DFT results

CaNiP₂O₇ (P1̄) by r2SCAN+U -> vibrational contribution to the entropy at 50 K 10 J/(mol K), vibrational contribution to the entropy at 100 K 41 J/(mol K), vibrational contribution to the entropy at 200 K 114 J/(mol K), vibrational contribution to the entropy at 298 K 178 J/(mol K), vibrational contribution to the entropy at 600 K 327 J/(mol K), vibrational contribution to the entropy at 1000 K 453 J/(mol K)